CaScBi (space group P4/nmm), wavelength: 633, thickness: 10 / r²SCAN / average C_abs/V of a small sphere in water (λ = 400–700 nm) 10.4 μm² per μm³ / average C_abs/V of a small sphere in water (λ = 700–1350 nm) 5.6 μm² per μm³ / mean imaginary relative permittivity ε″ due to interband transitions in the 800–2500 nm range 10.4
Au8Ni4Y (space group I4/mmm, #139) / r²SCAN / net magnetic moment μ 0.00 μB/atom
AlNb3Ti4 (space group P4/mmm, #123) / r²SCAN (remark: The state that began with all its spins parallel has lost its moments, and lies 20 meV per spin above this order in r2SCAN, which is far less than parallel spins do in the model. So its spins don't follow the model, and none of these values can be relied on) / mean Ti spin magnetic moment including the spin polarization it induces 1.08 μB
ZnNb (space group P4/mmm, #123) / r²SCAN / phonon-limited basal-plane resistivity at 300 K 8.717 uOhm cm / phonon-induced electrical resistivity in the c direction at 300 K 38.67 uOhm cm / λe-ph 0.400 / mean free path le of conduction electrons at 300 K 9.415 nm
Al (111) (Fm-3m) on a TaS2 (0001) (P63/mmc) substrate / r²SCAN+rVV10 / work of separation per unit area 1.12 J m-2 / closest atomic contact across the interface 2.48 Å / work function difference (Al minus TaS2) -1.92 eV
ULaSr2O6 (space group P21/c, #14) / HSE / highest U on-site moment magnitude within atom-centered spheres 0.88 μB
RhCa4 (space group Cmce, #64) / r²SCAN+rVV10 / electronic density of states at the Fermi level N(EF) 0.61 per eV per atom
V2MgO2F6 (space group P1, #1) / r²SCAN+U / elastic stiffness C44 23.2 GPa / elastic stiffness C55 21.5 GPa / elastic stiffness C66 56.4 GPa / elastic stiffness C14 0.7 GPa / elastic stiffness C15 2.0 GPa / elastic stiffness C16 -10.3 GPa
Zr3CrCo8 (space group R3m) / r²SCAN / per-atom electron population of the occupied Zr(4d) states 3.2 / occupied Zr 4d band center relative to the Fermi level -2.59 eV / per-atom electron population of the occupied Cr(3d) states 5.0 / occupied Cr 3d band center relative to the Fermi level -1.55 eV / per-atom electron population of the occupied Co(3d) states 7.8 / occupied Co 3d band center relative to the Fermi level -2.50 eV
sternbergite (Fe2AgS3) (space group Cmce, #64) / time-dependent r²SCAN / main EELS peak energy (TDDFT) 19.9 eV
Zn2MoO4(TeO3) (space group P21), at 300 K / r²SCAN / 50% thermal conductivity accumulation frequency at 100 nm grain size 42 cm^-1 / 90% thermal conductivity accumulation frequency at 100 nm grain size 183 cm^-1
FeMgP (space group P4/nmm, #129) / r²SCAN + spin-orbit coupling / MAE/V -0.41 MJ/m³ / E_MCA -0.11 meV per magnetic atom